First-principles data

Crystal  Symmetry  Case  Functional  Result
orthorhombic barium titanium selenide (BaTiSe3)  C222_1, #20  -  r²SCAN+rVV10  real relative permittivity (n² − k²) at 633 nm 9.1; ε2 at 633 nm 9.6
monoclinic C14H12Cl2N2O2Os  C2/c, #15  -  r²SCAN+rVV10  average Bader volume per N atom 11.5 Å^3; average Bader volume per H atom 6.3 Å^3; average Bader volume per Os atom 14.0 Å^3; average Bader volume per C atom 10.1 Å^3; average Bader volume per O atom 19.2 Å^3; average Bader volume per Cl atom 32.8 Å^3
BaMgZnIn2  I-4m2  -  r²SCAN  5d-projected local density of states at the Fermi level per eV per barium atom 0.50; 3d-projected local density of states at the Fermi level per eV per zinc atom 0.008; 5s-projected local density of states at the Fermi level per eV per indium atom 0.040; 5p-projected local density of states at the Fermi level per eV per indium atom 0.59
SrYScTe4  P2/m  -  HSE  calculated band gap Eg 1.02 eV
orthorhombic Ca5Sn4  Pnma, #62  -  r²SCAN  total spin mag. moment incl. SO coupling 0.18 μB per formula unit
tetragonal CoPtPdNi5  P4/mmm, #123  -1% strain applied along the [110] axis  SevenNet-l3i5 (machine-learned potential)  volume 12.1 Å^3/atom
tetragonal KPb4LaSe6  I4_1/amd, #141  (103) surface  r²SCAN+rVV10  surface energy σ 0.43 J/m²
RhAl8  I4/mmm  -  r²SCAN  450 nm reflectance 73 %; 550 nm reflectance 73 %; 633 nm reflectance 76 %; 650 nm reflectance 76 %